First-principles data

formula & symmetry & system & method & result \\
\hline
perovskite CaFeO$_3$ & Pnma, #62 & transition: Curie & PBE force theorem & Curie-Weiss temperature by the force theorem 698 K; magnon bandwidth by the force theorem 245 meV \\
BaFe$_2$Te$_4$ & I4/m, #87 & transition: Néel & PBE force theorem & Curie-Weiss temperature by the force theorem -1486 K; magnon bandwidth by the force theorem 217 meV; magnon speed by the force theorem 96.2 km/s \\